r2SCAN gives alpha-ThSi2-type LaGe2 in I41/amd an E_hull of 16 meV atom⁻¹, an E_coh per atom of 4.64 eV atom⁻¹, an electronic density of states at the Fermi level N(E_F) of 0.39 per eV per atom, a bare electronic specific heat coefficient γ of 2.76 mJ/(mol K²) and a calculated density of 6.52 g/cc. Measurements on it find a density of 7.059 g/cm³ (α-ThSi2 type, pycnometric). Measurements on LaGe2 (phase not stated) find a Sommerfeld coefficient of 3.9 mJ/(mol K²) (specific heat).